CdHgZn2S4 [P-42m] by vdW-DF2 -> conventional cell volume 199.9 Å³, number of atoms in the cell 8
ilmenite-type LiTaO₃ by revPBE -> cell volume V (hexagonal axes, 30 atoms) 358.2 Å³, volume per atom 11.94 Å³
GdCoSn₄ [Pmma] by PBE+U -> volume of the unit cell (12 atoms) 291.1 Å³
BeGa₂SnP₄ [I4̄2m] by r2SCAN meta-GGA -> unit-cell volume 320.8 Å³, number of formula units Z 2